Simulation summary

CaAg in Cmcm was studied in r2SCAN meta-GGA, where its heat capacity C_v at 50 K equals 24.0 J/(mol K), its heat capacity C_v at 100 K equals 40.0 J/(mol K), its heat capacity C_v at 200 K equals 47.0 J/(mol K), its heat capacity C_v at 298 K equals 48.6 J/(mol K), its heat capacity C_v at 600 K equals 49.6 J/(mol K) and its heat capacity C_v at 1000 K equals 49.8 J/(mol K).
Mg2B25 in P-4n2 was studied in r2SCAN meta-GGA, where its heat capacity C_v at 50 K equals 8 J/(mol K), its heat capacity C_v at 100 K equals 40 J/(mol K), its heat capacity C_v at 200 K equals 176 J/(mol K), its heat capacity C_v at 298 K equals 316 J/(mol K), its heat capacity C_v at 600 K equals 540 J/(mol K) and its heat capacity C_v at 1000 K equals 618 J/(mol K).
Zn2Sn2As3N in C2 was studied in r2SCAN meta-GGA, where its heat capacity C_v at 50 K equals 57.6 J/(mol K), its heat capacity C_v at 100 K equals 116.8 J/(mol K), its heat capacity C_v at 200 K equals 164.8 J/(mol K), its heat capacity C_v at 298 K equals 181.6 J/(mol K), its heat capacity C_v at 600 K equals 194.4 J/(mol K) and its heat capacity C_v at 1000 K equals 197.6 J/(mol K).
La3YS6 in R-3 was studied in r2SCAN+rVV10, where its heat capacity C_v at 50 K equals 69 J/(mol K), its heat capacity C_v at 100 K equals 151 J/(mol K), its heat capacity C_v at 200 K equals 214 J/(mol K), its heat capacity C_v at 298 K equals 232 J/(mol K), its heat capacity C_v at 600 K equals 245 J/(mol K) and its heat capacity C_v at 1000 K equals 248 J/(mol K).
Ba3SeS2 in P-3m1 was studied in r2SCAN+rVV10, where its heat capacity C_v at 50 K equals 66.6 J/(mol K), its heat capacity C_v at 100 K equals 115.2 J/(mol K), its heat capacity C_v at 200 K equals 139.2 J/(mol K), its heat capacity C_v at 298 K equals 144.6 J/(mol K), its heat capacity C_v at 600 K equals 148.2 J/(mol K) and its heat capacity C_v at 1000 K equals 149.4 J/(mol K).
Within r2SCAN meta-GGA, BaSr2O3 in P-3m1 is found to have a heat capacity C_v at 50 K of 35.4 J/(mol K), a heat capacity C_v at 100 K of 82.8 J/(mol K), a heat capacity C_v at 200 K of 123.6 J/(mol K), a heat capacity C_v at 298 K of 136.8 J/(mol K), a heat capacity C_v at 600 K of 146.4 J/(mol K) and a heat capacity C_v at 1000 K of 148.2 J/(mol K).
Within r2SCAN+U, AgCo2F6 in P-1 is found to have a heat capacity C_v at 50 K of 41.4 J/(mol K), a heat capacity C_v at 100 K of 102.6 J/(mol K), a heat capacity C_v at 200 K of 171.9 J/(mol K), a heat capacity C_v at 298 K of 197.1 J/(mol K), a heat capacity C_v at 600 K of 216.9 J/(mol K) and a heat capacity C_v at 1000 K of 221.4 J/(mol K).
Within r2SCAN+U, ZnCoSi2O6 in C2/c is found to have a heat capacity C_v at 50 K of 22 J/(mol K), a heat capacity C_v at 100 K of 65 J/(mol K), a heat capacity C_v at 200 K of 129 J/(mol K), a heat capacity C_v at 298 K of 167 J/(mol K), a heat capacity C_v at 600 K of 219 J/(mol K) and a heat capacity C_v at 1000 K of 237 J/(mol K).
β-NaFeO2 was studied in r2SCAN+U, where its heat capacity C_v at 50 K equals 12.8 J/(mol K), its heat capacity C_v at 100 K equals 35.6 J/(mol K), its heat capacity C_v at 200 K equals 64.8 J/(mol K), its heat capacity C_v at 298 K equals 79.2 J/(mol K), its heat capacity C_v at 600 K equals 93.6 J/(mol K) and its heat capacity C_v at 1000 K equals 97.2 J/(mol K). Experiment gives NaFeO2 (phase not stated) a heat capacity of 84.24 J/(mol K) (296.11 K).
Within r2SCAN meta-GGA, Li8SiO6 in P63cm is found to have a heat capacity C_v at 50 K of 9 J/(mol K), a heat capacity C_v at 100 K of 58 J/(mol K), a heat capacity C_v at 200 K of 177 J/(mol K), a heat capacity C_v at 298 K of 252 J/(mol K), a heat capacity C_v at 600 K of 334 J/(mol K) and a heat capacity C_v at 1000 K of 358 J/(mol K).
Within r2SCAN meta-GGA, AlVO4 in I-4 is found to have a heat capacity C_v at 50 K of 21.6 J/(mol K), a heat capacity C_v at 100 K of 45.6 J/(mol K), a heat capacity C_v at 200 K of 81.0 J/(mol K), a heat capacity C_v at 298 K of 102.0 J/(mol K), a heat capacity C_v at 600 K of 131.4 J/(mol K) and a heat capacity C_v at 1000 K of 142.2 J/(mol K).
Within r2SCAN+U, BiFe(BO3)2 in R-3 is found to have a heat capacity C_v at 50 K of 27 J/(mol K), a heat capacity C_v at 100 K of 71 J/(mol K), a heat capacity C_v at 200 K of 129 J/(mol K), a heat capacity C_v at 298 K of 163 J/(mol K), a heat capacity C_v at 600 K of 214 J/(mol K) and a heat capacity C_v at 1000 K of 234 J/(mol K).
MnInAlSe4 in I-4 was studied in r2SCAN+rVV10, where its heat capacity C_v at 50 K equals 61.6 J/(mol K), its heat capacity C_v at 100 K equals 111.3 J/(mol K), its heat capacity C_v at 200 K equals 150.5 J/(mol K), its heat capacity C_v at 298 K equals 162.4 J/(mol K), its heat capacity C_v at 600 K equals 171.5 J/(mol K) and its heat capacity C_v at 1000 K equals 173.6 J/(mol K).
GeSbSe in Pnna was studied in r2SCAN+rVV10, where its heat capacity C_v at 50 K equals 30.3 J/(mol K), its heat capacity C_v at 100 K equals 51.6 J/(mol K), its heat capacity C_v at 200 K equals 66.9 J/(mol K), its heat capacity C_v at 298 K equals 71.1 J/(mol K), its heat capacity C_v at 600 K equals 73.8 J/(mol K) and its heat capacity C_v at 1000 K equals 74.4 J/(mol K).
Within r2SCAN+rVV10, ordered MgTe0.8S0.2 in P3m1 is found to have a heat capacity C_v at 50 K of 16.8 J/(mol K), a heat capacity C_v at 100 K of 30.4 J/(mol K), a heat capacity C_v at 200 K of 42.8 J/(mol K), a heat capacity C_v at 298 K of 46.4 J/(mol K), a heat capacity C_v at 600 K of 49.0 J/(mol K) and a heat capacity C_v at 1000 K of 49.6 J/(mol K).
Within r2SCAN meta-GGA, arsenopyrite FeAsS is found to have a heat capacity C_v at 50 K of 5.7 J/(mol K), a heat capacity C_v at 100 K of 25.5 J/(mol K), a heat capacity C_v at 200 K of 53.1 J/(mol K), a heat capacity C_v at 298 K of 63.6 J/(mol K), a heat capacity C_v at 600 K of 71.7 J/(mol K) and a heat capacity C_v at 1000 K of 73.8 J/(mol K). In the lab, it shows a heat capacity of 68.44 J/(mol K) (arsenopyrite, 298 K).